We ran hybrid DFT (HSE06) on Li substituting for Be (Li_Be) in tetragonal K2Na4Be2O5 [P42/mnm] (remark: further charges may be stable) and found that its transition level above valence band (0/-1) is 1.12 eV and its transition level below conduction band (0/-1) is 3.02 eV.
When rhombohedral BaScPdCd [R3m] is calculated with MACE-MPA-0 (machine-learned potential), the bulk modulus is 27 GPa.
We ran DFT (r2SCAN) on orthorhombic Li7SbTe2 [Imm2] and found that its bulk modulus is 28 GPa.
We ran r²SCAN+U on rhombohedral Mn3O2(SO4) [R3] and found that its volume is 14.7 Å³/atom.
We ran DFT (r2SCAN) on Ti3VO8 [Immm] (+1.5% biaxial strain in the (100) plane) and found that its largest spin moment on one atom is 0.968 μB, its energy relative to the unstrained cell is 5.142 meV/atom and its mean in-plane stress, positive in tension is 5.458 GPa.
When Na4Nd3TmS8 [R-3m] is calculated with hybrid DFT (HSE06) (remark: 4f levels left out), the calculated band gap is 3.04 eV.
We ran DFT (r2SCAN) on tetragonal Ba3Pd2O7 [I4/mmm] and found that its unscreened plasma energy of free electrons is 3.60 eV, its least unscreened plasma energy over polarisations is 0.28 eV, its sunlight absorbed by an opaque piece is 57 %, its daylight through a 10 nm film is 66 %, its width of hyperbolic range is 0.54 eV and its mean interband ε2 from 800 to 2500 nm is 5.7.
When tetragonal Cs2SnCl4IBr [I4mm] is calculated with DFT (LDA), the hole mass (harmonic mean over directions) is 0.790 m_e, the highest zone-centre vibration of the computed cell is 287.1 cm⁻¹ and the energy of mixing from Cs2SnCl4Br2 and Cs2SnCl4I2 in the I4/mmm structure is 5.226 meV/atom.
We ran DFT (r2SCAN) on tetragonal ZrCuSiAs(102) [P4/nmm] and found that its surface energy is 1.35 J/m2.
We ran hybrid DFT (HSE06) on an O vacancy in a-In–Ga–Zn–O (14.3 at.% In, 14.3 at.% Ga, 14.3 at.% Zn and 57.1 at.% O) (remark: this method missed its lab check; a learned potential made the glass; only 4 of 12 sites gave a value) and found that its standard deviation over sites of the vertical level above valence band (charge +1 to +2) is 0.31 eV.
We ran DFT (r2SCAN) on hexagonal Hf5Al3N(21-31) [P63/mcm] and found that its surface energy is 2.09 J/m2.
We ran r²SCAN+rVV10 with HSE06 band edges on the Sr2SnS4(010)/ferroelectric orthorhombic HfO2(110) interface and found that its valence offset (film less substrate) is 1.05 eV and its conduction offset (film less substrate) is -1.41 eV.
We ran r²SCAN+U+rVV10 on CrNbI6 [Cm] and found that its volume is 36.4 Å³/atom.
When orthorhombic Cd3Hg2S4Te [Imm2] (-3% biaxial strain in the (100) plane) is calculated with GW (G0W0 from r²SCAN), the calculated band gap is 0.68 eV.
When orthorhombic ErAsSe [Pnma] is calculated with DFT (r2SCAN), the states at the Fermi level per eV per atom of its element (Er 5d) is 0.002, the states at the Fermi level per eV per atom of its element (As 4s) is 0.003, the states at the Fermi level per eV per atom of its element (As 4p) is 0.016 and the states at the Fermi level per eV per atom of its element (Se 4p) is 0.002.
We ran r²SCAN+SOC on hole transport in orthorhombic ZrSe5 [Cmcm] (remark: The undoped crystal's own electrons and holes change the coefficient by 10 μV/K or more up to 10¹⁸ per cm³ at 300 K, up to 10¹⁹ at 600 K and up to 10²⁰ at 900 K, and the second set's often at heavier doping and lower temperature too. Those values, of which some even have their sign reversed, hang on the gap, and on giving electrons and holes the same relaxation time. r2SCAN usually makes a gap too narrow. HSE06 gives these bands a gap of 0.19 eV) and found that its Seebeck coefficient at 300 K (doping 1e+18 per cm³) is 185 μV/K, its Seebeck coefficient at 300 K (doping 1e+19 per cm³) is 194 μV/K and its Seebeck coefficient at 300 K (doping 1e+20 per cm³) is 46 μV/K.